MgNi2Ge2 [I4/mmm] | r2SCAN, with independent particles | extinction coefficient k of the film at 248 nm 2.11 | n$_{film}$(248 nm) 1.71